Calculated properties

NiTe3 (C2/m) by r2SCAN+rVV10 -> unit cell volume (Z = 2) 194.3 Å³